AlMnNi in P63/mmc, hexagonal by GGA-PBE -> unit cell volume (6 atoms) 76.05 Å³
TiVNi2Si4 in I4/mmm by r²SCAN -> unit cell volume (16 atoms) 193.9 Å³
Co4HfMg in F-43m, cubic by r²SCAN -> volume of the conventional unit cell 319.4 Å³, number of formula units Z 4
YZn2 in Imma by r²SCAN -> volume of the conventional unit cell 236.5 Å³, number of formula units Z 4
cubic spinel copper chromite by MACE-MPA-0 (machine-learned potential) -> unit-cell volume (56 atoms) 596.2 Å³
Mn2Se6Tl3V in C2/m, monoclinic by r²SCAN -> unit cell volume 570.7 Å³, number of atoms in the cell 24
Ga2HfZn in C2/m, monoclinic by PET-OMat-S (machine-learned potential) -> cell volume (8 atoms) 133.7 Å³
GaPOTeSe2 in P1 by HSE -> cell volume V (6 atoms) 159.0 Å³
Ca3Sn4Zn2 in C2/m, monoclinic by r²SCAN -> conventional cell volume 462.2 Å³, number of formula units Z 2, volume per atom 25.68 Å³
Pd2Si in I4/mmm by r²SCAN -> cell volume V 91.86 Å³, number of formula units Z 2
O8Si3W in C2/m, monoclinic by GGA-PBE -> unit cell volume (Z = 2) 214.3 Å³
La5Nd3O12 in I212121 by HSE -> cell volume V (Z = 4) 1429 Å³
AsPtSb in P21/c, monoclinic by SevenNet-l3i5 (machine-learned potential) -> unit cell volume (Z = 4) 261.2 Å³
AsTeZr in Immm, orthorhombic by r2SCAN+D4 -> cell volume 286.2 Å³, number of atoms in the cell 12
scandium digermanide in Cmcm, orthorhombic by GGA-PBEsol -> unit-cell volume (12 atoms) 213.0 Å³
N7Nd3Th4 in R3, rhombohedral by r²SCAN -> volume of the unit cell (hexagonal axes) 722.8 Å³, number of atoms in the cell 42, volume per atom 17.21 Å³
Y6N3S2O in C2/m by HSE12s+SOC -> volume of the unit cell (24 atoms) 392.9 Å³, volume per atom 16.37 Å³
PbS2Zn in P4/mmm, tetragonal by GGA-PBEsol -> unit cell volume 84.41 Å³, number of atoms in the cell 4, volume per atom 21.10 Å³
Bi4SeS2 in R-3m by r2SCAN+rVV10 -> cell volume (hexagonal axes, 21 atoms) 611.7 Å³
cubic CuO4Rh2 by MACE-MPA-0 (machine-learned potential) -> volume of the conventional unit cell (Z = 8) 639.5 Å³
Cu3InO12Tc3Y in R-3, rhombohedral by r2SCAN+U -> volume of the unit cell (hexagonal axes) 653.4 Å³, number of formula units Z 3
La4MnOS6 in P63mc, hexagonal by GGA-PBE (remark: not the ground state) -> volume of the unit cell 538.6 Å³, number of formula units Z 2
LiSrGaH6 in P-31c by r2SCAN+rVV10 -> conventional cell volume (18 atoms) 203.8 Å³
2H-SnS2 in P-3m1 by PBE+D3(BJ) -> cell volume V 67.28 Å³, number of formula units Z 1
Mg6S5Se in C2/m, monoclinic by BEEF-vdW -> cell volume V (Z = 2) 442.9 Å³, volume per atom 18.45 Å³
AuCu3-type LaPd3 by r²SCAN -> volume of the conventional unit cell (Z = 1) 74.16 Å³
CuIn in P63/mmc by SevenNet-0 (machine-learned potential) -> unit-cell volume 77.25 Å³, number of formula units Z 2, volume per atom 19.31 Å³
Cs2F6MnV in Fm-3m, cubic by HSE -> conventional cell volume 644.7 Å³, number of atoms in the cell 40
Ga4V5 in I4/mmm, tetragonal by PET-OMat-S (machine-learned potential) -> volume of the unit cell 257.5 Å³, number of formula units Z 2
MnIr2Al4 in R-3m by r²SCAN -> unit-cell volume (hexagonal axes, Z = 3) 313.2 Å³
MgP2Rb4 in R-3m, rhombohedral by r2SCAN+SOC -> volume of the unit cell (hexagonal axes) 865.0 Å³, number of atoms in the cell 21
CoO6PdZr in P42nm, tetragonal by r2SCAN+U -> cell volume (Z = 2) 193.3 Å³, volume per atom 10.74 Å³